Computed values

crystal  space group  case  functional  result
AgCuPO4  I-4  at 300 K  DFT (r2SCAN)  median v<sub>g</sub> of heat-carrying phonons along the direction of lowest κ 1.5 km s⁻¹; median heat-carrier lifetime in the least thermally conductive direction 15 ps
Ca3AlP3  Pnma  at 300 K  DFT (r2SCAN)  median v<sub>g</sub> of heat-carrying phonons along the direction of lowest κ 1.9 km s⁻¹; median heat-carrier lifetime in the least thermally conductive direction 6.9 ps
rhombohedral PtP<sub>2</sub>S<sub>6</sub>  R3  at 600 K  r2SCAN+rVV10  κ-weighted median phonon group velocity for transport along the most conductive direction 2.7 km s⁻¹; median τ<sub>ph</sub> (heat carriers, highest-κ direction) 17 ps
tetragonal K<sub>2</sub>SrV<sub>4</sub>O<sub>12</sub>  P4/nbm  at 300 K  DFT (r2SCAN)  median v<sub>g</sub> of heat-carrying phonons 1.9 km s⁻¹
rhombohedral HgGa<sub>4</sub>As<sub>4</sub>S  R3m  at 300 K  DFT (r2SCAN)  κ-weighted median phonon group velocity for transport along the most conductive direction 1.7 km s⁻¹; median τ<sub>ph</sub> (heat carriers, highest-κ direction) 13 ps
tetragonal BaCo<sub>4</sub>Sb<sub>2</sub>O<sub>12</sub>  I4/m  at 600 K  r2SCAN+U  median v<sub>g</sub> of heat-carrying phonons along the direction of lowest κ 2.4 km s⁻¹; median heat-carrier lifetime in the least thermally conductive direction 9.3 ps
tetragonal La<sub>2</sub>Hf<sub>2</sub>O<sub>5</sub>S<sub>2</sub>  I4/mmm  at 300 K  DFT (r2SCAN)  median v<sub>g</sub> of heat-carrying phonons along the direction of lowest κ 2.0 km s⁻¹; median heat-carrier lifetime in the least thermally conductive direction 50 ps
monoclinic Na<sub>2</sub>ZnPt<sub>2</sub>O<sub>6</sub>  C2/m  at 300 K  DFT (r2SCAN)  κ-weighted median phonon group velocity for transport along the most conductive direction 2.7 km s⁻¹; median τ<sub>ph</sub> (heat carriers, highest-κ direction) 8.3 ps
monoclinic PSe  C2/m  at 300 K  r2SCAN+rVV10  median v<sub>g</sub> of heat-carrying phonons along the direction of lowest κ 0.87 km s⁻¹; median heat-carrier lifetime in the least thermally conductive direction 16 ps
monoclinic RuO(PO<sub>4</sub>)  C2/c  at 600 K  DFT (r2SCAN)  κ-weighted median phonon group velocity for transport along the most conductive direction 3.3 km s⁻¹; median τ<sub>ph</sub> (heat carriers, highest-κ direction) 1.8 ps
1T-HfS2  P-3m1  at 300 K  r2SCAN+rVV10  κ-weighted median phonon group velocity for transport along the most conductive direction 2.6 km s⁻¹; median τ<sub>ph</sub> (heat carriers, highest-κ direction) 24 ps
rhombohedral chromic bromide  R-3  at 300 K  r2SCAN+U+rVV10  κ-weighted median phonon group velocity for transport along the most conductive direction 1.5 km s⁻¹; median τ<sub>ph</sub> (heat carriers, highest-κ direction) 13 ps
cristobalite silicon(IV) oxide  P4<sub>1</sub>2<sub>1</sub>2  at 300 K  DFT (r2SCAN)  median v<sub>g</sub> of heat-carrying phonons 4.2 km s⁻¹
monoclinic InAlCrF<sub>6</sub>  C2  at 300 K  r2SCAN+U  median v<sub>g</sub> of heat-carrying phonons along the direction of lowest κ 1.2 km s⁻¹; median heat-carrier lifetime in the least thermally conductive direction 2.4 ps
monoclinic WO(P<sub>2</sub>O<sub>7</sub>)  C2/m  at 300 K  r2SCAN+rVV10  median v<sub>g</sub> of heat-carrying phonons along the direction of lowest κ 2.1 km s⁻¹; median heat-carrier lifetime in the least thermally conductive direction 31 ps
NaMnP  P4/nmm  at 300 K  DFT (r2SCAN)  median v<sub>g</sub> of heat-carrying phonons along the direction of lowest κ 1.9 km s⁻¹; median heat-carrier lifetime in the least thermally conductive direction 12 ps
orthorhombic strontium thioaluminate  Fddd  at 300 K  DFT (r2SCAN)  median v<sub>g</sub> of heat-carrying phonons along the direction of lowest κ 2.1 km s⁻¹; median heat-carrier lifetime in the least thermally conductive direction 20 ps
LiVO2  C2/m  at 600 K  r2SCAN+U  median v<sub>g</sub> of heat-carrying phonons along the direction of lowest κ 2.7 km s⁻¹; median heat-carrier lifetime in the least thermally conductive direction 1.7 ps
monoclinic Ca<sub>2</sub>Ag<sub>3</sub>TaO<sub>6</sub>  C2/m  at 600 K  DFT (r2SCAN)  median v<sub>g</sub> of heat-carrying phonons along the direction of lowest κ 1.7 km s⁻¹; median heat-carrier lifetime in the least thermally conductive direction 2.5 ps
claudetite (arsenious oxide)  P2<sub>1</sub>/c  at 300 K  r2SCAN+rVV10  median v<sub>g</sub> of heat-carrying phonons along the direction of lowest κ 1.1 km s⁻¹; median heat-carrier lifetime in the least thermally conductive direction 6.7 ps
rhombohedral calcium nitride chloride  R-3m  at 300 K  DFT (r2SCAN)  κ-weighted median phonon group velocity for transport along the most conductive direction 2.4 km s⁻¹; median τ<sub>ph</sub> (heat carriers, highest-κ direction) 3.9 ps
tetragonal C<sub>8</sub>H<sub>4</sub>CuN<sub>4</sub>NiS<sub>4</sub>  P4<sub>2</sub>/mmc  at 300 K  r2SCAN+rVV10  median v<sub>g</sub> of heat-carrying phonons 2.2 km s⁻¹
triclinic barium nickel diphosphate  P-1  at 600 K  r2SCAN+U  κ-weighted median phonon group velocity for transport along the most conductive direction 1.8 km s⁻¹; median τ<sub>ph</sub> (heat carriers, highest-κ direction) 2.0 ps
rhombohedral Sc<sub>3</sub>In<sub>3</sub>HfSe<sub>8</sub>  R-3m  at 300 K  r2SCAN+rVV10  κ-weighted median phonon group velocity for transport along the most conductive direction 1.3 km s⁻¹; median τ<sub>ph</sub> (heat carriers, highest-κ direction) 2.4 ps
rhombohedral CaMn<sub>3</sub>Cl<sub>8</sub>  R-3m  at 300 K  r2SCAN+U+rVV10  median v<sub>g</sub> of heat-carrying phonons along the direction of lowest κ 1.4 km s⁻¹; median heat-carrier lifetime in the least thermally conductive direction 13 ps
tetragonal SrCaCr<sub>2</sub>O<sub>8</sub>  I-4m2  at 300 K  DFT (r2SCAN)  median v<sub>g</sub> of heat-carrying phonons 3.1 km s⁻¹
SrY2S4  Pnma  at 300 K  DFT (r2SCAN)  median v<sub>g</sub> of heat-carrying phonons along the direction of lowest κ 1.9 km s⁻¹; median heat-carrier lifetime in the least thermally conductive direction 10 ps
WMoTe2Se2  P-6m2  at 300 K  r2SCAN+rVV10  median v<sub>g</sub> of heat-carrying phonons along the direction of lowest κ 1.3 km s⁻¹; median heat-carrier lifetime in the least thermally conductive direction 110 ps
orthorhombic Ti<sub>2</sub>GeSi<sub>3</sub>  Pmmn  at 600 K  DFT (r2SCAN)  κ-weighted median phonon group velocity for transport along the most conductive direction 2.5 km s⁻¹; median τ<sub>ph</sub> (heat carriers, highest-κ direction) 3.3 ps
CuMgO2  No. 141  evaluated at temperature T = 300 K  DFT (r2SCAN)  κ-weighted median phonon group velocity for transport along the most conductive direction 3.8 km s⁻¹; median τ<sub>ph</sub> (heat carriers, highest-κ direction) 18 ps
SrAu2P4  Fddd  at 300 K  DFT (r2SCAN)  median v<sub>g</sub> of heat-carrying phonons along the direction of lowest κ 1.3 km s⁻¹; median heat-carrier lifetime in the least thermally conductive direction 22 ps
orthorhombic KCu<sub>2</sub>VS<sub>4</sub>  Ama2  at 300 K  DFT (r2SCAN)  median v<sub>g</sub> of heat-carrying phonons along the direction of lowest κ 1.3 km s⁻¹; median heat-carrier lifetime in the least thermally conductive direction 11 ps